DFT (r2SCAN) predicts that Au2CdPbS4 (Pmn2_1, orthorhombic) has a volume of the conventional unit cell of 401.8 Å³ and a number of formula units Z of 2.
DFT (r2SCAN) gives Tb5YN4 (R-3m, rhombohedral) a volume of the conventional unit cell (hexagonal axes, Z = 3) of 560.4 Å³ and a volume per atom of 18.68 Å³.
DFT (PBEsol) gives HfTiO4 (hafnium titanate) (I4_1/a, tetragonal) a volume of the conventional unit cell (24 atoms) of 250.3 Å³ and a volume per atom of 10.43 Å³.
DFT (PBE) predicts that SrCaHfAlO6 (F-43m, cubic) has a volume of the conventional unit cell (40 atoms) of 494.6 Å³.